{"compound": "a-Te0.89Si0.11", "method": "r2SCAN+rVV10", "remark": "a learned potential made the glass", "harmonic specific heat at 100 K [J g⁻¹ K⁻¹]": 0.170, "harmonic specific heat at 150 K [J g⁻¹ K⁻¹]": 0.188, "harmonic specific heat at 200 K [J g⁻¹ K⁻¹]": 0.198, "harmonic specific heat at 250 K [J g⁻¹ K⁻¹]": 0.203, "harmonic specific heat at 300 K [J g⁻¹ K⁻¹]": 0.206, "harmonic specific heat at 400 K [J g⁻¹ K⁻¹]": 0.209}
{"compound": "ordered Sc0.875In0.125N", "space_group": "No. 65", "method": "r2SCAN+rVV10", "V/N [Å³ per atom]": 11.5}
{"compound": "ReBa2RbO6", "space_group": "No. 14", "system": "(001) surface", "method": "r2SCAN", "valence band maximum below the vacuum level [eV]": 3.93}
{"compound": "C49 TiSi2", "space_group": "Cmcm", "system": "+4.5% uniaxial strain along [001], other dimensions held", "method": "WC", "calculated band gap [eV]": 0.00, "experiment": "unstrained TiSi2 (C49, Cmcm): band gap = 0 eV (metallic, no gap)"}
{"compound": "Ruddlesden–Popper V2Sr3O7", "method": "r2SCAN+U", "calculated direct gap E_g^dir [eV]": 0.64}
{"compound": "anatase TiO2", "space_group": "I41/amd", "system": "interstitial Mg", "method": "r2SCAN with HSE06 band edges", "remark": "further charges may be stable", "E_c − ε(2+/+) [eV]": 0.02, "E_c − ε(+/0) [eV]": 0.00}
{"compound": "InScTe3", "space_group": "No. 36", "method": "r2SCAN+rVV10", "monolayer EA [eV]": 4.61, "single-layer thickness (outermost atoms, center to center) [Å]": 8.34, "layer-to-layer distance in the crystal [Å]": 10.91, "shortest interlayer contact [Å]": 4.15}
{"compound": "MgCdHg2Se4", "space_group": "P-1", "system": "-1.2% biaxial strain in the (010) plane", "method": "PBEsol", "calculated smallest direct gap [eV]": 1.167}